First-principles data

According to r²SCAN, K6Zn3F14 in P3 has a formation energy relative to the convex hull of 76 meV atom⁻¹, a cohesive energy (E_coh) of 3.52 eV per atom and a crystal density of 2.86 g/cm^3. At the r²SCAN level, PtCu3 in I4/mmm shows an unscreened intraband plasma energy of 6.56 eV, a smallest principal value of unscreened ħω_p of 6.42 eV, a plasmonic FOM (−Re ε/Im ε) at 633 nm of 0.51, an opaque-surface solar absorptance α_sol of 33 %, a light transmittance τv of a 10 nm layer of 26 % and a spectral width of the hyperbolic regime of 0.00 eV. At the r²SCAN level, a neutral Sr-site vacancy (VSr) in SrNbF7 in P21/m (Sr-rich conditions) shows a formation enthalpy of 15.5 eV. At the r²SCAN level, a (31-2)-oriented surface of ordered Ba0.2Sr0.8O in C2/m (top layer BaSr4O5, then BaSr4O5, from the bulk band edges) shows a surface ionization potential (IP) of 3.8 eV.